Simulation summary

* LaNi4Ag (space group #187): r²SCAN magnetisation 0.14 T, spin polarisation at Fermi level -57 %
* Co4GaGe3 (space group R3): r²SCAN magnetisation 0.36 T, spin polarisation at Fermi level 100 %
* Cr3AlC (space group #221): r²SCAN magnetisation 1.33 T, spin polarisation at Fermi level -24 %
* TaCo4B2 (space group Cmmm): r²SCAN magnetisation 0.92 T, spin polarisation at Fermi level -26 %
* MnU2N3 (space group #71): r²SCAN magnetisation 0.23 T, spin polarisation at Fermi level 71 %
* LiCrSnF6 (space group #149): r²SCAN+U magnetisation 0.29 T
* CuTiVS4 (space group #51): r²SCAN magnetisation 0.19 T, spin polarisation at Fermi level 90 %
* Rb2KMnO4 (space group Imm2): r²SCAN+U magnetisation 0.14 T